Crystal & Symmetry & Method & Remark & Result \\
\hline
Bi$_{2}$FLuO$_{4}$ & C2/m & SevenNet-l3i5 (machine-learned potential) & - & cell volume V (16 atoms) 233.1 Å³; volume per atom 14.57 Å³ \\
Al$_{2}$AsSb & Cm & PET-OMat-S (machine-learned potential) & - & cell volume V (8 atoms) 214.5 Å³; volume per atom 26.81 Å³ \\
indium antimonide & - & LDA & - & cell volume V (8 atoms) 270.0 Å³ \\
I$_{2}$NbTaTe$_{2}$ & Cm & r2SCAN+rVV10 & - & cell volume V 348.4 Å³; number of formula units Z 2 \\
barium neodymium ruthenium oxide Ba$_{2}$NdRuO$_{6}$ & C2/m & r2SCAN & - & cell volume V 307.6 Å³; number of formula units Z 2 \\
MgHgS2 & Pmn21 & PBEsol & - & cell volume V 191.3 Å³; number of formula units Z 2 \\
indium selenide In$_{3}$Se$_{2}$ & R$\bar{3}$m & rev-vdW-DF2 & - & cell volume V (hexagonal axes, Z = 3) 408.0 Å³; volume per atom 27.20 Å³ \\
Heusler Fe$_{2}$GaTi & - & r2SCAN & doubtful & cell volume V 211.5 Å³; number of formula units Z 4; volume per atom 13.22 Å³ \\
Hf2Zn3Ga3 & Pmmm & r2SCAN & - & cell volume V (Z = 1) 128.4 Å³ \\
Pd-Ni-Co-In compound PdNi$_{6}$Co$_{2}$In$_{3}$ & P3m1 & PET-OMat-S (machine-learned potential) & - & cell volume V (Z = 1) 162.2 Å³; volume per atom 13.52 Å³ \\
Hf$_{2}$O$_{5}$SZn$_{2}$ & P1 & HSE06 & - & cell volume V (10 atoms) 129.5 Å³; volume per atom 12.95 Å³ \\
tantalum niobium indium carbide TaNbInC & P$\bar{6}$m2 & HSE03 & - & cell volume V 124.5 Å³; number of atoms in the cell 8; volume per atom 15.57 Å³ \\